First-principles data

[r²SCAN+rVV10] KSc24Te27 (P-62m): cell volume = 1439 Å³, number of atoms in the cell = 52, volume per atom = 27.68 Å³
[r²SCAN+rVV10] K2CuAs (Cmcm, orthorhombic): cell volume (Z = 4) = 433.1 Å³, volume per atom = 27.07 Å³
[PBEsol] InHBr2 (I4/mcm, tetragonal): cell volume (16 atoms) = 413.2 Å³, volume per atom = 25.82 Å³
[HSE06] MgIrSb (F-43m, cubic): cell volume = 238.5 Å³, number of formula units Z = 4, volume per atom = 19.88 Å³
[r²SCAN+U] CrNb2O6 (Cmc2_1, orthorhombic): cell volume (Z = 4) = 422.3 Å³
[HSE06] Rb2MnF5 (P4/mmm, tetragonal): cell volume = 157.2 Å³, number of formula units Z = 1
[r2SCAN] WInO4 (P-3m1): cell volume = 220.1 Å³, number of atoms in the cell = 12
[r²SCAN+U] Mn(SO4)F (P-1, triclinic): cell volume = 171.4 Å³, number of formula units Z = 2
[PET-MAD-S 1.6 (machine-learned potential)] K2HgF2Cl2 (I4/mmm, tetragonal): cell volume = 383.4 Å³, number of atoms in the cell = 14, volume per atom = 27.39 Å³
[r2SCAN] MoTcRh2 (P-6m2, hexagonal): cell volume = 56.76 Å³, number of formula units Z = 1
[SevenNet-0+D3(BJ) (machine-learned potential)] NaFeO2 (C2/m): cell volume (Z = 2) = 85.80 Å³
[r²SCAN+SOC] Hf2Al2NbN5 (R-3m): cell volume (hexagonal axes, Z = 3) = 306.3 Å³